Crystal, Symmetry, Theory, E_form [eV atom⁻¹], measured
LiTlSe, "P3m1, #156", r2SCAN+rVV10, -0.81, -
MnAl2Sb2(PO4)6, "R-3, #148", r2SCAN+U, -2.47, -
Mg3Sb2, P-3m1, LDA, -0.41, formation enthalpy = -300.1 kJ/mol
Zr2CoGe, "Pmn21, #31", r²SCAN, -0.58, -
tungsten(VI) oxide (WO3), "P-421m, #113", r²SCAN, -2.31, WO3 (P21/c): formation enthalpy = -841 kJ/mol (298 K)
Ca2LaGeN, "P4/mmm, #123", r²SCAN, -1.07, -
Ru3Si, I4/mmm, r²SCAN, -0.13, -
PtTe5, "Cmmm, #65", PBEsol, -0.15, -
Zr3PoCl7, P1, r2SCAN+rVV10, -1.91, -
Hf2TiSe4Te2, "P3m1, #156", HSE06+D3(BJ), -1.27, -
Pb2Br3Cl, "C2/m, #12", r2SCAN+rVV10, -1.13, -
CaTl2PbBr6, "R3, #146", HSE06, -1.39, -